formula & space group & theory & result \\
\hline
trigonal Bi2PdMn2 & P3m1 & r2SCAN+rVV10 & unit cell volume (Z = 16) 1794 Å³; volume per atom 22.43 Å³ \\
cubic SnAuCu2 & F-43m & GGA-PBEsol & cell volume 251.6 Å³; number of atoms in the cell 16 \\
orthorhombic FeCaBaSe3 & Cmcm & r2SCAN+rVV10 & unit cell volume (Z = 4) 646.3 Å³; volume per atom 26.93 Å³ \\
orthorhombic Sr(ClO4)2 (strontium perchlorate) & Fddd & r2SCAN+rVV10 & cell volume V (88 atoms) 1086 Å³ \\
triclinic VZr3Ba2F20 & P1 & r²SCAN & unit cell volume 387.7 Å³; number of formula units Z 1; volume per atom 14.91 Å³ \\
triclinic Sr7Zr8SbB16O48 & P-1 & GGA-PBEsol & unit cell volume 970.4 Å³; number of atoms in the cell 80 \\
cubic TlCl (thallium monochloride) & Fm-3m & MACE-MPA-0 (machine-learned potential) & volume of the unit cell 279.9 Å³; number of formula units Z 4 \\
Fe7Ta6 mu phase & - & r²SCAN & unit cell volume (hexagonal axes) 556.9 Å³; number of atoms in the cell 39; volume per atom 14.28 Å³ \\
YGa2InN4 & I-4m2 & GGA-PBEsol & volume of the unit cell (Z = 2) 186.5 Å³; volume per atom 11.66 Å³ \\
cubic Cd4Te3Se & P-43m & PET-MAD-S 1.6 (machine-learned potential) & conventional cell volume 268.9 Å³; number of formula units Z 1; volume per atom 33.62 Å³ \\
monoclinic Ga2InAl5Sb2As6 & Pm & PBE+rVV10L & cell volume V 408.8 Å³; number of atoms in the cell 16; volume per atom 25.55 Å³ \\
cubic BeCrO4 (beryllium chromate) & F-43m & r2SCAN+U & unit cell volume (Z = 4) 419.8 Å³ \\
orthorhombic Ti4ZrN5 & Immm & GGA-PBE & volume of the conventional unit cell (20 atoms) 203.2 Å³ \\
orthorhombic Sc2O3 (scandium sesquioxide) & Pna2_1 & r²SCAN & volume of the conventional unit cell (Z = 8) 492.8 Å³ \\
tetragonal Al4Ni3Ru & P4/mmm & HSE & unit cell volume (Z = 1) 96.97 Å³ \\
rhombohedral ZrCaN2 & R-3m & r²SCAN & unit cell volume (hexagonal axes, 12 atoms) 159.4 Å³ \\
cubic K2S (dipotassium monosulfide) & Fm-3m & MACE-MPA-0 (machine-learned potential) & volume of the unit cell (12 atoms) 419.0 Å³ \\
orthorhombic Sn3GeSi2 & Imm2 & optB88-vdW & unit cell volume (Z = 2) 344.5 Å³ \\
orthorhombic Fe2RbS3 & Cmcm & MACE-MPA-0 (machine-learned potential) & cell volume V (Z = 4) 530.0 Å³ \\
Cs3RhF6 & Fm-3m & r²SCAN & volume of the unit cell (40 atoms) 856.8 Å³ \\
Mo2Ru3Ni & P3m1 & r²SCAN & cell volume V 82.66 Å³; number of atoms in the cell 6 \\
Mo3Mn3B8 & Pmm2 & r²SCAN & volume of the conventional unit cell 124.2 Å³; number of formula units Z 1; volume per atom 8.870 Å³ \\
rhombohedral InAg2AuSc4 & R-3m & r2SCAN+SOC & unit-cell volume (hexagonal axes, 24 atoms) 487.6 Å³ \\
Hg2InGa3Te8 & C2 & r2SCAN+rVV10 & unit cell volume 911.7 Å³; number of atoms in the cell 28; volume per atom 32.56 Å³ \\
orthorhombic FeVO4 (iron orthovanadate) & Cmmm & GGA-PBEsol & conventional cell volume 109.8 Å³; number of formula units Z 2; volume per atom 9.147 Å³ \\
AlB2N2P & P3m1 & SCAN & volume of the unit cell (Z = 1) 57.08 Å³ \\
tetragonal CuSr2O2BrI & I4mm & GGA-PBEsol & cell volume V 297.1 Å³; number of atoms in the cell 14 \\
trigonal GaCoSrO6 & P312 & PET-OMat-S (machine-learned potential) & conventional cell volume (9 atoms) 120.0 Å³ \\
rhombohedral HfBaO2 & R3m & LDA & cell volume V (hexagonal axes, Z = 3) 226.6 Å³; volume per atom 18.89 Å³ \\
rhombohedral HgMgSeTe & R3m & GGA-PBEsol & volume of the conventional unit cell (hexagonal axes) 365.0 Å³; number of formula units Z 3 \\
monoclinic Fe3YLa2Si6 & C2/m & r²SCAN & unit cell volume 419.9 Å³; number of formula units Z 2; volume per atom 17.50 Å³ \\
orthorhombic AlNi4Sc & Cmmm & MACE-MPA-0 (machine-learned potential) & volume of the unit cell (12 atoms) 159.7 Å³ \\